Compound  Space group  Case  Theory  C_V/V [MJ/(m³ K)]
SrGaH₅  No. 62  300 K  r²SCAN  1.71
MnSeO4·H2O  C2/c  at 300 K  r2SCAN+U  2.27